Simulation summary

lead ruthenium sulfide (PbRuS₄) (Cmmm) by PBEsol -> unit cell volume (Z = 2) 257.9 Å³, volume per atom 21.49 Å³
rhombohedral lanthanum aluminate by MACE-MPA-0 (machine-learned potential) -> cell volume (hexagonal axes) 335.2 Å³, number of formula units Z 6